r2SCAN meta-GGA gives cubic BaSrHfSnO₆ (F4̄3m) (remark: signs depend on the cell's orientation) a second-harmonic coefficient (d14) of 0.04 pm/V.

r2SCAN meta-GGA gives β-NaFeO2-type zinc germanium nitride (remark: signs depend on the cell's orientation) a second-harmonic coefficient (d33) of 4.58 pm/V, a second-harmonic coefficient (d31) of -2.77 pm/V and a second-harmonic coefficient (d32) of -2.74 pm/V.

r2SCAN meta-GGA gives InAl3Te4 (P63mc) (remark: signs depend on the cell's orientation) a second-harmonic coefficient (d33) of 12.0 pm/V and a second-harmonic coefficient (d31) of -0.20 pm/V.

r2SCAN meta-GGA gives trigonal AlGeP (P3m1) (remark: signs depend on the cell's orientation) a second-harmonic coefficient (d33) of -43.8 pm/V, a second-harmonic coefficient (d31) of 9.60 pm/V and a second-harmonic coefficient (d22) of 5.57 pm/V.